{"compound": "(1 1 -1) PdAuF4 surface", "space_group": "C2/c", "system": "F termination above Au", "method": "r²SCAN", "work function [eV]": 7.26}
{"compound": "anosovite-type tritantalum pentanitride", "system": "neutral Ta vacancy, 8f site at (0, 0.13, 0.56), Ta-rich conditions", "method": "r²SCAN", "unrelaxed formation energy [eV]": 14.20, "change of net moment [μB]": 1}